## Ti2AlN on InGaP2(001)
r2SCAN meta-GGA results
specific interface energy γ_i: -0.66 J m⁻²

## K2CrNp2Se6 (space group C2/m, monoclinic)
r²SCAN+rVV10 results
E_f: -1.47 eV/atom

## CuCrIrO6 (space group P-31c, trigonal)
HSE06 hybrid DFT results
theoretical smallest valence-to-conduction band separation at the same k-point: 0.85 eV

## LiRuIn2 (space group Fm-3m, cubic)
r2SCAN meta-GGA results
⟨V_Bader⟩(Li): 3.4 Å^3
⟨V_Bader⟩(Ru): 22.6 Å^3
⟨V_Bader⟩(In): 20.8 Å^3

## Na2TaNbO4 (space group P-6m2), temperature: 300
r2SCAN meta-GGA results
κ_L along the highest-κ direction at room temperature (r2SCAN, BTE): 44.78 W/m·K
direction-averaged phonon thermal conductivity of the isotopically pure crystal at room temperature from the Boltzmann transport equation with r2SCAN: 31.18 W/m·K
four-phonon contribution to the total scattering rate of heat-carrying phonons at room temperature (BTE, r2SCAN): 5.0 %
phonon mean free path at which the normalized cumulative κ_L reaches 0.5 (BTE with r2SCAN, T = 300 K): 49.5 nm
lattice thermal conductivity κ_a at room temperature from r2SCAN BTE calculations: 44.78 W/m·K
r2SCAN lattice thermal conductivity κ_L in the b direction at room temperature from the phonon Boltzmann equation: 44.78 W/m·K

## WMoSe4 (space group Cmm2), Nb on W's site, in the growth that favours it most
r²SCAN+rVV10 with HSE06 band edges results
defect formation energy with E_F halfway between the VBM and CBM: -0.41 eV

## Ca2HgAs2 (space group Cmc21)
r²SCAN+rVV10 results
elastic constant C44: 25.9 GPa
elastic constant C55: 35.8 GPa
elastic constant C66: 39.4 GPa

## Cd2PtPuO6 (space group C2/m, monoclinic)
r²SCAN+U results
electric field gradient V_zz at Cd: -9.87 ×10²¹ V/m²
electric field gradient asymmetry η at the cadmium nucleus: 0.79

## Ca2Nb2O7 (space group P-1, triclinic)
r2SCAN meta-GGA results
bulk modulus divided by modulus of rigidity: 2.52
speed of sound (longitudinal): 5.82 km/s
transverse elastic wave velocity v_t: 2.96 km/s
mean sound velocity v_m: 3.32 km/s
θ_Debye: 403 K
minimum lattice thermal conductivity: 1.1 W/m·K

## Ca4SiN4 (space group P21/c), interstitial Si, in the growth that favours it most
r²SCAN with HSE06 band edges results
remark: further charges may be stable
defect formation energy at the valence band maximum (q = +1): 2.24 eV
defect formation energy at the valence band maximum (q = 0): 4.13 eV
defect formation energy at the valence band maximum (q = -1): 5.89 eV

## CuAt (space group F-43m, cubic)
HSE06+D3 results
E_f: -0.07 eV/atom

## YHf4Ir5 (space group P4/mmm, tetragonal), 193Ir Mössbauer spectrum
r2SCAN meta-GGA results
average isomer shift relative to Ir metal: 1.26 mm/s

## Ta4WSb3As (space group Cm)
r²SCAN+rVV10 results
atomic volume: 19.9 Å³/atom

## Zr3TiIn3Se8 (space group R-3m), neutral Zr vacancy, 30-atom cell
r2SCAN meta-GGA results
average DOS within approximately ±0.4 eV of the Fermi level: 0.325 states/eV per atom

## FeB2 (space group P6/mmm, hexagonal)
vdW-DF2 results
total magnetic moment per atom: 0.21 μ_B/atom

## AgIn2PSe2 (space group I-4m2, tetragonal), P-site C, under the most favorable growth conditions for the defect
r²SCAN+rVV10 with HSE06 band edges results
defect formation energy with E_F halfway between the VBM and CBM: 2.88 eV

## InGa5N6 (space group P31m)
r²SCAN+D3(BJ) results
low-frequency dielectric constant: 10.3

## CsSrPuBr6 (space group P-31c, trigonal)
r²SCAN+U results
theoretical smallest valence-to-conduction band separation at the same k-point: 2.01 eV
theoretical E_g^SOC: 1.85 eV

## CmMoO4Cl (space group Pc)
r2SCAN meta-GGA results
Cm-site μ_spin magnitude (incl. SO coupling): 6.33 Bohr magnetons

## Ta2Ni3S8 (space group Pbam), Mn on Ni's site, site 4g at 0.15 0.27 0
r²SCAN with HSE06 band edges results
zero-phonon transition energy for hole capture by the q = 0 defect: 0.56 eV

## HfO2 glass, interstitial B, mean across sites
HSE06 hybrid DFT results
remark: this method missed its lab check; a learned potential made the glass
vertical defect level above E_v, charge state +2 to +3: 1.97 eV
vertical transition level (+2 → +3), depth below the conduction band minimum: 3.69 eV
vertical defect level above E_v, charge state +1 to +2: 1.24 eV
vertical transition level (+1 → +2), depth below the conduction band minimum: 4.42 eV

## BaNi2Ge (space group R-3m)
r2SCAN meta-GGA results
density of states at the Fermi level: 0.71 per eV per atom

## pyrite-type PbO2 (1 1 0), film 7.6 angstroms in thickness
HSE06 hybrid DFT results
theoretical bandgap: 0.93 eV
experiment: bulk PbO2 (β, P42/mnm): optical gap 1.7 eV

## Tl2Zr2SnSe6 (space group C2/m, monoclinic)
r²SCAN+rVV10 results
E_f: -1.08 eV/atom

## Li2GeAt4 (space group C2/m, monoclinic)
r²SCAN+rVV10 results
Li–At nearest-neighbor distance: 2.90 angstrom
Ge–At nearest-neighbor distance: 3.07 angstrom

## ordered Ge0.1875Si0.8125 (space group P1, triclinic), Ge-site Ni
r²SCAN, against HSE06's band edges results
defect acceptor level above the valence band edge: 0.64 eV
deepest defect level measured from the nearest band edge: 0.46 eV

## Ti2N (space group R-3m), at 8 GPa
GGA-PBEsol results
wavenumber of the lowest-lying optical phonon at the Brillouin zone centre (negative if imaginary): 242.7 cm-1

## VRu2Si (space group P4/mmm, tetragonal)
rSCAN results
average DOS within approximately ±0.2 eV of the Fermi level: 0.678 states/eV per atom
⟨v_F⟩: 3.750 10⁵ m/s

## CdGa2S4 (space group P-42m, tetragonal)
HSE03 results
wavenumber of the lowest-lying optical phonon at the Brillouin zone centre (negative if imaginary): 73.42 cm-1

## ErBO3 (space group C2/c)
r2SCAN meta-GGA results
elastic constant C11: 292 GPa
elastic constant C12: 104 GPa
elastic constant C13: 139 GPa
elastic constant C22: 289 GPa
elastic constant C23: 142 GPa
elastic constant C33: 361 GPa

## SrMn2Bi2 (space group I4/mmm), at 0.5 GPa
PBEsol+DMFT results
largest long-lived d-shell local moment in the paramagnetic state: 4.693 Bohr magnetons
max. instantaneous d moment: 4.728 Bohr magnetons

## BaYbPBr (space group R3m, rhombohedral)
r²SCAN+rVV10 results
magnetization: 0.007 T
spin polarization at the Fermi level: -80 %